First-principles data

When La3NiAu (space group C2/m, #12) is calculated with DFT-r2SCAN, the energy above hull is 17 meV/atom, the cohesive energy is 4.44 eV/atom, the states at Fermi level is 0.75 per eV per atom, the unenhanced Sommerfeld coefficient is 8.90 mJ/(mol K²), the density is 7.92 g/cm³ and the formation energy with spin-orbit coupling is -0.480 eV/atom.

When CaLaPd2 (space group Pmc21, #26) is calculated with DFT-r2SCAN, the energy above hull is 8 meV/atom, the cohesive energy is 4.33 eV/atom, the states at Fermi level is 0.64 per eV per atom, the unenhanced Sommerfeld coefficient is 6.04 mJ/(mol K²) and the density is 6.66 g/cm³.

We ran DFT-r2SCAN on CrMn3P4 (space group Pm, #6) and found that its energy above hull is 13 meV/atom, its cohesive energy is 3.89 eV/atom, its states at Fermi level is 0.46 per eV per atom, its unenhanced Sommerfeld coefficient is 8.64 mJ/(mol K²) and its density is 5.11 g/cm³.

We ran DFT-r2SCAN on YPd5Ga7 (space group Imm2, #44) and found that its energy above hull is 81 meV/atom, its cohesive energy is 4.03 eV/atom, its states at Fermi level is 0.33 per eV per atom, its unenhanced Sommerfeld coefficient is 10.0 mJ/(mol K²) and its density is 8.68 g/cm³.

We ran DFT-r2SCAN on Y6Pt2Al (space group Immm) and found that its energy above hull is 23 meV/atom, its cohesive energy is 5.17 eV/atom, its states at Fermi level is 0.74 per eV per atom, its unenhanced Sommerfeld coefficient is 15.66 mJ/(mol K²), its density is 6.65 g/cm³ and its formation energy with spin-orbit coupling is -0.758 eV/atom.

When Ti6CO2 (space group Pnnm, #58) is calculated with DFT-r2SCAN, the energy above hull is 30 meV/atom, the cohesive energy is 6.16 eV/atom, the states at Fermi level is 0.71 per eV per atom, the unenhanced Sommerfeld coefficient is 15.03 mJ/(mol K²) and the density is 4.94 g/cm³.

When Ti5NbIn2 (space group I4/mmm, #139) is calculated with DFT-r2SCAN, the energy above hull is 17 meV/atom, the cohesive energy is 4.51 eV/atom, the states at Fermi level is 0.72 per eV per atom, the unenhanced Sommerfeld coefficient is 13.60 mJ/(mol K²) and the density is 6.36 g/cm³.

We ran r2SCAN+rVV10 on Sr3Ca2Sb3 (space group P63/mcm, #193) and found that its energy above hull is 15 meV/atom, its cohesive energy is 3.53 eV/atom, its states at Fermi level is 0.016 per eV per atom, its unenhanced Sommerfeld coefficient is 0.32 mJ/(mol K²), its density is 4.37 g/cm³ and its formation energy with spin-orbit coupling is -1.197 eV/atom.

We ran r2SCAN+rVV10 on Ag4Br2Cl5 (space group P-1, #2) and found that its energy above hull is 63 meV/atom, its cohesive energy is 2.50 eV/atom, its states at Fermi level is 0.45 per eV per atom, its unenhanced Sommerfeld coefficient is 11.7 mJ/(mol K²) and its density is 4.57 g/cm³.

We ran DFT-r2SCAN on ordered CaIn0.75Al0.25 (space group P4/mmm, #123) and found that its energy above hull is 38 meV/atom, its cohesive energy is 2.87 eV/atom, its states at Fermi level is 0.41 per eV per atom, its unenhanced Sommerfeld coefficient is 1.94 mJ/(mol K²) and its density is 3.99 g/cm³.

When NbVNi (space group Imma, #74) is calculated with DFT-r2SCAN, the energy above hull is 44 meV/atom, the cohesive energy is 5.40 eV/atom, the states at Fermi level is 1.10 per eV per atom, the unenhanced Sommerfeld coefficient is 7.80 mJ/(mol K²) and the density is 8.07 g/cm³.

We ran DFT-r2SCAN on BaCuZn2 (space group R3m, #160) and found that its energy above hull is 7 meV/atom, its cohesive energy is 2.41 eV/atom, its states at Fermi level is 0.52 per eV per atom, its unenhanced Sommerfeld coefficient is 4.88 mJ/(mol K²) and its density is 5.87 g/cm³.

We ran DFT-r2SCAN on Cr2RuRh9 (space group P4/mmm, #123) and found that its energy above hull is 14 meV/atom, its cohesive energy is 5.28 eV/atom, its states at Fermi level is 0.93 per eV per atom, its unenhanced Sommerfeld coefficient is 26.3 mJ/(mol K²) and its density is 11.5 g/cm³.

We ran DFT-r2SCAN on LaYCuSi3 (space group Fmmm) and found that its energy above hull is 8 meV/atom, its cohesive energy is 5.12 eV/atom, its states at Fermi level is 0.29 per eV per atom, its unenhanced Sommerfeld coefficient is 4.14 mJ/(mol K²) and its density is 5.17 g/cm³.

We ran DFT-r2SCAN on Ca2MgPt2Al3 (space group Cm) and found that its energy above hull is 7 meV/atom, its cohesive energy is 4.36 eV/atom, its states at Fermi level is 0.43 per eV per atom, its unenhanced Sommerfeld coefficient is 8.08 mJ/(mol K²), its density is 5.81 g/cm³ and its formation energy with spin-orbit coupling is -0.854 eV/atom.

We ran r2SCAN+rVV10 on Y6Ir2Te3Se (space group C2/m) and found that its energy above hull is 21 meV/atom, its cohesive energy is 5.73 eV/atom, its states at Fermi level is 0.33 per eV per atom, its unenhanced Sommerfeld coefficient is 9.2 mJ/(mol K²), its density is 7.16 g/cm³ and its formation energy with spin-orbit coupling is -1.431 eV/atom.